Task: estimate the r²SCAN result for Sc₄CoCu₂Ga (R3̄m, rhombohedral).
Answer: volume dependence of the magnetic moment, ∂ln m/∂ln V 2.31 and B 89.8 GPa

Task: estimate the r²SCAN result for La₂Ga₃Al₂ (Cmcm, orthorhombic).
Answer: closest Ga–Ga contact distance 2.47 angstrom, distance between the nearest gallium and aluminum atoms 2.51 angstrom and distance between the nearest lanthanum and gallium atoms 3.20 angstrom

Q: What does r²SCAN give for CaZrRh2 (P4/mmm)?
A: The color coordinate L* is 73, the a* (CIELAB colour) is 1, the b* (CIELAB color) is 10 and the metric chroma C*_ab is 10.

Q: What does r2SCAN+rVV10 give for P42/mnm CoGa3(111) on P-3m1 TiS2(0001)?
A: The shortest interatomic distance across the interface is 2.18 angstrom and the dipole-induced potential shift at the interface is -1.24 eV.

Task: estimate the HSE06 result for the W_Nb defect in TaNbN (P3̄m1, trigonal) (1 in 8).
Answer: D(E) averaged from about 0.4 eV below to about 0.4 eV above E_F 0.345 states/eV per atom

Task: estimate the r2SCAN+U result for Ac₄Al₃VO₁₂ (Im3̄m, cubic).
Answer: 300 K effective density of valence-band states N_V 1.4e+21 cm⁻³, valence-band separation E_v1 − E_v2 within the VBM spin channel 0.00 eV and energy offset to the valence-band maximum of the other spin channel 1.74 eV

Task: estimate the r2SCAN+rVV10 result for C₈H₁₃NO₃ (P1̄, triclinic).
Answer: effective hole mass along a direction tilted 9° from the c axis 3.3 m0, hole mass 11° off the bc-plane normal 8.7 m0 and effective mass of holes at 3° to the ac-plane normal 35 m0

Task: estimate the r²SCAN result for V₄InGeN₂ (P6̄m2, hexagonal).
Answer: Im ε_inter at ħω = 0.5 eV 56, Im ε_inter at ħω = 0.75 eV 47, Im ε_inter at ħω = 1 eV 45, Im ε_inter at ħω = 1.25 eV 33, Im ε_inter at ħω = 1.5 eV 27 and Im ε_inter at ħω = 2 eV 16

Q: What does r²SCAN give for Y₅Co₂Al (I4/mcm, tetragonal)?
A: The maximum spin moment within an atomic sphere is 1.41 μB and the E(best non-AM order) − E(best AM order) is -34 meV per magnetic atom.

Q: What does r2SCAN+rVV10 give for Rb2Gd2Te3S (P3m1)?
A: The average volume per atom is 34.6 Å^3/atom.

Task: estimate the r²SCAN result for HoCo₁₂B₆ (R3̄m, rhombohedral).
Answer: net magnetisation without the 4f contribution 9.56 μB per formula unit, magnetisation excluding the 4f contribution 0.60 T and percent spin polarization at the Fermi level excluding 4f moments -30

Task: estimate the r2SCAN+U result for CuUO₄ (P2₁/c, monoclinic).
Answer: magnetic moment 0.00 μB per atom

Q: What does r²SCAN give for zircon-type HoAsO₄?
A: The mean Bader basin volume V_Bader of Ho is 12.4 Å3, the mean Bader basin volume V_Bader of As is 7.6 Å3 and the mean Bader basin volume V_Bader of O is 14.3 Å3.

Task: estimate the the Bethe-Salpeter equation (on r2SCAN's bands) result for MoO₃ (Cm, monoclinic) (gap: G0W0).
Answer: lowest singlet exciton binding energy from the Bethe–Salpeter equation 0.886 eV, energy separation from S_1 to the first bright excitonic state 0.000 meV, energy of the first non-dark singlet exciton relative to the lowest singlet 0.000 meV, total oscillator strength of the lowest bright exciton 1.35 per nm³, oscillator strength f of the lowest-energy bright exciton, maximized over light polarization 4.0 per nm³ and singlet–triplet energy gap ΔE_ST 323.1 meV

Q: What does TPSSh give for CdZn4O5 (R3m)?
A: The calculated smallest direct gap is 1.034 eV.

Task: estimate the r²SCAN result for LaRuSn (C2/m).
Answer: Im ε_inter at ħω = 0.5 eV 36, Im ε_inter at ħω = 0.75 eV 27, Im ε_inter at ħω = 1 eV 25, Im ε_inter at ħω = 1.25 eV 22, Im ε_inter at ħω = 1.5 eV 25 and Im ε_inter at ħω = 2 eV 22